First-principles data

Calculations on strontium lanthanum nickel nitride (SrLa$_{5}$Ni$_{2}$N$_{6}$) (P4mm) (double counting: fixed, bands: pbesol, kelvin: 300) with PBEsol+DMFT at 300 K with a fixed double counting, paramagnetic yield a paramagnet's gap by DMFT of 0.0 eV, a mass enhancement by DMFT of 2.37, an electronic heat capacity coefficient γ by DMFT, per formula unit of 58.9 mJ/(mol K²), a paramagnet's largest lasting local moment along one axis by DMFT of 0.40 μB and a largest instantaneous local moment along one axis by DMFT of 1.10 μB. With PBEsol+DMFT at 600 K with U = 7.6 eV and a fixed double counting, paramagnetic, we obtain for B$_{2}$Fe$_{5}$Ge (I4/mcm) (u: 7.6, double counting: fixed, bands: pbesol, kelvin: 600) a paramagnet's gap by DMFT of 0.0 eV, a mass enhancement by DMFT of 3.16, an electronic heat capacity coefficient γ by DMFT, per formula unit of 136.3 mJ/(mol K²), a paramagnet's largest lasting local moment along one axis by DMFT of 1.43 μB and a largest instantaneous local moment along one axis by DMFT of 2.15 μB. Calculations on tau-Al$_{3}$B$_{6}$Co$_{20}$ with r2SCAN+DMFT at 600 K with a fixed double counting, paramagnetic yield a paramagnet's gap by DMFT of 0.0 eV, a largest instantaneous local moment along one axis by DMFT of 1.47 μB and a paramagnet's largest lasting local moment along one axis by DMFT of 0.46 μB. With PBEsol+DMFT at 600 K with a fixed double counting, paramagnetic, we obtain for MgFe3Cu2Al4 (P4/mmm) (double counting: fixed, bands: pbesol, kelvin: 600) a paramagnet's gap by DMFT of 0.0 eV, a mass enhancement by DMFT of 1.62, an electronic heat capacity coefficient γ by DMFT, per formula unit of 38.7 mJ/(mol K²), a paramagnet's largest lasting local moment along one axis by DMFT of 0.73 μB and a largest instantaneous local moment along one axis by DMFT of 1.77 μB.